HSE06 hybrid DFT gives BaCuGa (P-6m2) a N(E) within ~0.2 eV of EF of 0.658 states/eV per atom and a ⟨vF⟩ of 5.416 10⁵ m/s.
r²SCAN+SOC predicts that ScNiPt2 (P4/mmm) has a MAE per unit volume of -0.18 MJ/m³, an anisotropy energy E_ani of -0.068 meV per magnetic atom and a net spin magnetization of 0.12 T.